DFT results

L21 ZrAu₂In, neutral vacancy on the In sublattice (V_In), 32-atom cell / r²SCAN+SOC / density of states within about 0.4 eV of the Fermi level: 0.338 states/eV per atom
LaAuZn3 (space group Cmcm) / r2SCAN / bulk modulus: 85 GPa
C₁₀H₁₀CdCl₄N₂ (space group C2/c) / HSE06 / calculated band gap: 2.9 eV
Ti₃Cu (space group Fm-3m) / MACE-MPA-0 (machine-learned potential) / lowest optical phonon at the zone centre (negative if imaginary): 138.9 cm⁻¹
Al₃P₂As (space group I-4m2) / LDA / lowest optical phonon at the zone centre (negative if imaginary): 106.2 cm⁻¹
KSbP2S6 (space group P21), electrons / r²SCAN + spin-orbit coupling / highest power factor over relaxation time (300 K): 5.8 ×10¹⁰ W/(m K² s) / highest power factor over relaxation time (600 K): 8.8 ×10¹⁰ W/(m K² s) / highest power factor over relaxation time (900 K): 9.2 ×10¹⁰ W/(m K² s)
Sc2CS (space group R-3m) / r2SCAN / reflectance (450 nm): 36 % / reflectance (550 nm): 39 % / reflectance (633 nm): 38 % / reflectance (650 nm): 38 %
LiBC4N4 (space group P-43m), (221) surface / r2SCAN / surface energy: 0.3 J/m2
Ca₂Rh₃PtSb₄ (space group P-4m2) / r2SCAN / interband ε2 (0.5 eV): 55 / interband ε2 (0.75 eV): 44 / interband ε2 (1 eV): 31 / interband ε2 (1.25 eV): 24 / interband ε2 (1.5 eV): 15 / interband ε2 (2 eV): 8.5
HgCd2Se3 (space group Cc), Li on Hg's site, in the growth that favours it most / r²SCAN+rVV10 with HSE06 band edges / formation energy with Fermi level at valence band top (charge +1): 1.27 eV / formation energy with Fermi level at valence band top (charge 0): 0.84 eV / formation energy with Fermi level at valence band top (charge -1): 0.88 eV
C₆H₄S₄ (space group P2₁/c), at 4.5 GPa / HSE06+D3(BJ) / calculated band gap: 1.7 eV
Al₃Ti electrode on HfO₂ / r²SCAN with HSE06 band edges (remark: a learned potential made the glass; doubtful) / hole barrier: 4.365 eV
LaMg₂Sb₂ (space group P-3m1), 121Sb Mössbauer spectroscopy / r²SCAN+rVV10 / isomer shift against InSb (Sb): 1.62 mm/s / quadrupole coupling (Sb): 0.41 mm/s / field gradient Vzz (Sb): -0.95 ×10²¹ V/m² / field gradient's asymmetry (Sb): 0.00
Zr2Ir3Ga2 (space group R-3m) / mBEEF / volume: 17 Å³/atom
C₁₂H₁₀Eu₂O₁₆ (space group P-1) / r²SCAN+rVV10 shifted to the HSE06 gap / refractive index at long wavelengths: 1.72 / electronic permittivity: 2.96 / refractive index at 589 nm: 1.78 / birefringence at long wavelengths: 0.228 / birefringence at 589 nm: 0.285 / Abbe number: 10
Na₂ZrSnSe₄ (space group P2/m) / r²SCAN+rVV10 / interband ε2 (0.5 eV): 0.34 / interband ε2 (0.75 eV): 0.22 / interband ε2 (1 eV): 1.6 / interband ε2 (1.25 eV): 5.6 / interband ε2 (1.5 eV): 11 / interband ε2 (2 eV): 5.8
SBr₃Cl (space group Pmn2₁) / r²SCAN+rVV10 / hole mass (along a): 0.48 m_e / hole mass (along c): 1.1 m_e
C₄H₈N₂O₂S (space group P-1) / r²SCAN+rVV10 / energy of formation: -0.2 eV/atom
Pb3Sn2GeTe6 (space group C2/m) / r²SCAN+rVV10 / energy above hull: 25 meV/atom / cohesive energy: 3.27 eV/atom / density: 7.34 g/cm³ / formation energy with spin-orbit coupling: -0.278 eV/atom
Au₂TiAl (space group Fm-3m), (311) surface / r2SCAN / work function: 4.2 eV
MgO(001)–Cr(110) interface / r²SCAN+rVV10 with HSE06 band edges / electron barrier: 2.76 eV
Yb₂MgS₄ thiospinel, (110) surface, terminated by a half-occupied layer of YbS₂ over YbMgS₂ / r2SCAN / surface energy: 0.9 J/m2
Ni4TiGeO8 (space group F-43m) / r²SCAN+U / energy above hull: 2 meV/atom / density: 5.62 g/cm³
RbBa₄Sb₃O (space group I4/mcm), conduction-band electrons / r²SCAN + spin-orbit coupling (remark: The undoped crystal's own electrons and holes change the coefficient by 10 μV/K or more up to 10¹⁸ per cm³ at 900 K, and the second set's often at heavier doping and lower temperature too. Those values hang on the gap, and on giving electrons and holes the same relaxation time. r2SCAN usually makes a gap too narrow. HSE06 gives these bands a gap of 1.51 eV) / Seebeck coefficient at 300 K (doping 1e+18 per cm³): -708 μV/K / Seebeck coefficient at 300 K (doping 1e+19 per cm³): -510 μV/K / Seebeck coefficient at 300 K (doping 1e+20 per cm³): -311 μV/K / Seebeck coefficient at 300 K (doping 1e+21 per cm³): -106 μV/K
neodymium orthoferrite perovskite, on the r2SCAN+U structure / HISS (remark: 4f levels left out) / calculated least direct gap: 4.61 eV; vs observed: optical gap 2.06 eV (orthorhombic)
C₅H₈NO₃PS (space group P2₁/c) / HSE06 / calculated band gap: 3.6 eV
KTl2USe4 (space group P2/m) / r²SCAN+rVV10 shifted to the HSE06 gap / calculated onset above band gap: 0.12 eV / onset of direct absorption at 10 per μm: 2.23 eV / direct absorption at 589 nm: 8.6 per μm / efficiency of an ideal solar cell 0.5 μm thick by direct absorption: 29.0 %
Ca₂MgRh₂Sn₃ (space group Cm) / r2SCAN / mean Bader charge (Ca): 1.37 e / mean Bader charge (Mg): 1.43 e / mean Bader charge (Rh): -1.57 e / mean Bader charge (Sn): -0.34 e
Nb₃Fe₅Co₃Al (space group P3m1) / r2SCAN / field gradient Vzz (Co): -2.37 ×10²¹ V/m² / field gradient's asymmetry (Co): 0.16 / quadrupole coupling size (Co): 24.1 MHz / highest NQR line (Co): 5.15 MHz / field gradient Vzz (Al): -0.18 ×10²¹ V/m² / field gradient's asymmetry (Al): 0.00
ZnPaBr6 (space group C2/m) / r²SCAN+rVV10 / effective density of valence states at 300 K: 2.7e+21 per cm³ / distance to the next valence band of its spin: 1.94 eV / distance to the valence top of the other spin: 1.98 eV
TiRh₃ (space group Pm-3m), Cu dopant on a Ti site (Cu_Ti), 1 in 8 / SOGGA / density of states within about 0.4 eV of the Fermi level: 0.973 states/eV per atom
Mg₃WN₄ (space group P-43m) / r²SCAN+rVV10 / net moment: 0.0 μB/atom